DFT results

Within WC, NaTbSe2 in R-3m is found to have a largest on-site spin moment of 5.875 Bohr magnetons.
Within PBEsol+SOC, NiSeO4 (nickel selenate) in Cmcm (remark: not the ground state) is found to have a largest on-site spin moment of 1.589 Bohr magnetons and a highest atom-resolved orbital moment m_L in absolute value of 0.167 Bohr magnetons.
A 2D sheet of U2O4BrCl was studied in optB86b-vdW+U+SOC, where its largest on-site spin moment equals 0.832 Bohr magnetons and its highest atom-resolved orbital moment m_L in absolute value equals 1.739 Bohr magnetons.
a FeSnMgF6(100) slab in C2 (7.9 Å slab) was studied in DFT-HSE06, where its largest on-site spin moment equals 3.556 Bohr magnetons.